formula  symmetry  theory  result
Tl2SiSe3  P-1  r2SCAN+rVV10  B/G 2.43; speed of sound (longitudinal) 2.27 km/s; S-wave velocity V_S 1.17 km/s; average sound speed v_avg 1.31 km/s; Debye temperature θ_D 128 K; κ_min 0.28 W/(m K)
MnRh  Cmmm  r²SCAN  reflectance (λ = 450 nm) 61 %; reflectance (λ = 550 nm) 63 %; reflectance (λ = 633 nm) 63 %; reflectance (λ = 650 nm) 63 %